First-principles data

Within DFT-PBEsol, tetragonal intermetallic VRhAuZn [I-4m2, tetragonal] is found to have a volume of the unit cell of 112.9 Å³ and a number of atoms in the cell of 8.
orthorhombic intermetallic Au2Al [Fmmm, orthorhombic] was studied in MACE-MPA-0 (machine-learned potential), where its volume of the unit cell equals 203.2 Å³ and its number of atoms in the cell equals 12.
tetragonal intermetallic MnPd [P4/mmm, tetragonal] was studied in DFT-PBEsol (remark: not the ground state), where its volume of the unit cell (2 atoms) equals 28.84 Å³.
tetragonal copper gold sulfide Cu5AuS4 [P-4, tetragonal] was studied in DFT-r2SCAN, where its volume of the unit cell equals 161.2 Å³, its number of atoms in the cell equals 10 and its volume per atom equals 16.12 Å³.
Within PET-MAD-S 1.6 (machine-learned potential), orthorhombic magnesium cadmium sulfide MgCd2S3 [Pmn2_1, orthorhombic] is found to have a volume of the unit cell (12 atoms) of 293.1 Å³.
ZnAl2Te4 [I-42m] was studied in HSE06+D3, where its volume of the unit cell (Z = 2) equals 404.3 Å³ and its volume per atom equals 28.88 Å³.
Within DFT-HSE06, trigonal Sr3Ga3TaSi2O14 (strontium tantalum gallium silicate) [P321, trigonal] is found to have a volume of the unit cell (Z = 1) of 305.0 Å³.
CsSiAsTe [C2/c] was studied in DFT-r2SCAN, where its volume of the unit cell (Z = 16) equals 2256 Å³.
Within DFT-PBEsol, monoclinic AgCuZnSnTe4 [C2, monoclinic] is found to have a volume of the unit cell of 472.9 Å³, a number of atoms in the cell of 16 and a volume per atom of 29.56 Å³.
InGeP [R3m] was studied in DFT (LDA), where its volume of the unit cell (hexagonal axes, 9 atoms) equals 194.0 Å³.
Within DFT-r2SCAN, rhombohedral cobalt gallium germanide CoGaGe2 [R-3m, rhombohedral] is found to have a volume of the unit cell (hexagonal axes, 24 atoms) of 385.9 Å³.
Hf2PtGa [Pmmm] was studied in DFT-PBEsol, where its volume of the unit cell equals 69.96 Å³ and its number of formula units Z equals 1.
CsNa2P [Fm-3m] was studied in PBEsol+D3, where its volume of the unit cell (16 atoms) equals 417.0 Å³ and its volume per atom equals 26.06 Å³.
rhombohedral GeTiO3 [R-3, rhombohedral] was studied in PET-MAD-S 1.6 (machine-learned potential), where its volume of the unit cell (hexagonal axes, Z = 6) equals 421.6 Å³.
Within DFT (LDA), LaAlO3 [P63/mmc] is found to have a volume of the unit cell (10 atoms) of 132.0 Å³.
cubic intermetallic NbCoNiAl [F-43m, cubic] was studied in DFT-r2SCAN, where its volume of the unit cell equals 212.0 Å³ and its number of atoms in the cell equals 16.